First-principles data

Task: estimate the hybrid DFT (HSE06) result for a (001)-oriented surface of orthorhombic Ag<sub>2</sub>Te<sub>3</sub> (silver telluride) (Immm, no. 71) (14.9-Å-thick slab).
Answer: electronic density of states near the Fermi level (within about 0.2 eV) 0.292 states/eV per atom

Q: What does DFT (r2SCAN) give for monoclinic Mn<sub>2</sub>Sc<sub>2</sub>Ge<sub>2</sub>C (C2/m, no. 12)?
A: The Fermi-level DOS projected onto Sc 3d orbitals (per eV per Sc atom) is 0.44, the Fermi-level DOS projected onto Mn 3d orbitals (per eV per Mn atom) is 0.73, the Fermi-level DOS projected onto Ge 4s orbitals (per eV per Ge atom) is 0.021, the Fermi-level DOS projected onto Ge 4p orbitals (per eV per Ge atom) is 0.18 and the Fermi-level DOS projected onto C 2p orbitals (per eV per C atom) is 0.059.

Task: estimate the r2SCAN+U result for Y2V3O9 (P21).
Answer: 300 K effective density of valence-band states N<sub>V</sub> 8.9e+20 cm⁻³, energy separation to the next valence band of the same spin 0.00 eV and splitting between the highest spin-up and highest spin-down valence states 1.69 eV

Task: estimate the hybrid DFT (HSE06) result for rhombohedral WBe<sub>2</sub>SiN<sub>4</sub> (R3m, no. 160).
Answer: theoretical E<sub>g</sub> 1.46 eV

Q: What does hybrid DFT (HSE06) give for monoclinic Ge<sub>5</sub>C (P2<sub>1</sub>, no. 4)?
A: The theoretical E<sub>g</sub> is 0.00 eV.

Q: What does DFT (r2SCAN) give for La2Ir2Si2C (C2/m)?
A: The elastic constant C<sub>11</sub> is 246 GPa, the elastic constant C<sub>12</sub> is 66.7 GPa, the elastic constant C<sub>13</sub> is 40.8 GPa, the elastic constant C<sub>22</sub> is 233 GPa, the elastic constant C<sub>23</sub> is 89.6 GPa and the elastic constant C<sub>33</sub> is 170 GPa.

Q: What does r2SCAN+U give for triclinic Li<sub>2</sub>CoW<sub>2</sub>O<sub>8</sub> (lithium cobalt tungsten oxide) (P-1, no. 2) (absolute temperature 600 K)?
A: The lattice thermal conductivity is 2.7 W/m-K, the phonon thermal conductivity of the isotopically pure crystal is 2.7 W/m-K, the lattice thermal conductivity including grain-boundary scattering (100 nm grains) is 2.3 W/m-K, the lattice thermal diffusivity α<sub>L</sub> is 0.74 mm²/s, the constant-volume heat capacity is 3.61 MJ/(m³ K) and the C<sub>v</sub>-weighted anharmonic phonon linewidth as % of frequency is 5.2.

Q: What does r2SCAN+U give for monoclinic MnBaB<sub>2</sub>O<sub>5</sub>(11-1) (P2<sub>1</sub>/c, no. 14) (outermost layer half a plane of Ba, subsurface O)?
A: The γ<sub>surf</sub> is 0.60 J m⁻².

Q: What does DFT (r2SCAN) give for RhSbSe (P213) (at 600 K)?
A: The ω at 50% κ<sub>ph</sub> accumulation (100 nm grains) is 78 1/cm and the ω at 90% κ<sub>ph</sub> accumulation (100 nm grains) is 168 1/cm.

Task: estimate the DFT (r2SCAN) result for monoclinic SrLi<sub>2</sub>GeO<sub>2</sub>S<sub>2</sub> (C2, no. 5).
Answer: electric field gradient V<sub>zz</sub> at O 8.89 ×10²¹ V/m², η of the EFG at O 0.16, absolute value of eQV_zz/h at the oxygen nucleus 5.50 MHz, O NQR frequency ν<sub>NQR</sub> (highest line) 1.64 MHz, electric field gradient V<sub>zz</sub> at S 13.0 ×10²¹ V/m² and η of the EFG at S 0.15

Task: estimate the a learned potential result for a-Si<sub>0.59</sub>Al<sub>0.41</sub>O<sub>x</sub>N<sub>y</sub> (N/(N+O) = 0.17).
Answer: density 2.620 g/cm3, number density 78.225 atoms/nm³ and average cation coordination number 4.091

Q: What does DFT (r2SCAN) give for Na6Zn(SO4)4·2H2O (P-1)?
A: The cell volume per atom is 11.2 Å³ per atom.

Task: estimate the r2SCAN+D3(BJ)-ATM result for orthorhombic TaScN<sub>2</sub>O (Pmc2<sub>1</sub>, no. 26).
Answer: electron effective mass m* 0.76 m₀

Q: What does DFT (r2SCAN) give for trigonal Sr<sub>9</sub>O<sub>6</sub>N<sub>2</sub>(2-1-12) (P-31m, no. 162)?
A: The E<sub>vac</sub> − E<sub>VBM</sub> is 2.41 eV.

Task: estimate the PET-OMat-S (machine-learned potential) result for tetragonal Ti-Co-Ni-Cu compound TiCoNiCu (P4mm, no. 99).
Answer: cell volume per atom 12.2 Å³ per atom

Task: estimate the DFT (r2SCAN) result for orthorhombic Pd<sub>2</sub>PtAs (palladium platinum arsenide) (Cmcm, no. 63).
Answer: 4d orbital population per Pd atom (occupied states) 9.2, occupied Pd 4d band centre relative to E<sub>F</sub> -3.06 eV, 5d orbital population per Pt atom (occupied states) 9.0, occupied Pt 5d band centre relative to E<sub>F</sub> -3.22 eV, 4s orbital population per As atom (occupied states) 1.6 and occupied As 4s band centre relative to E<sub>F</sub> -12.57 eV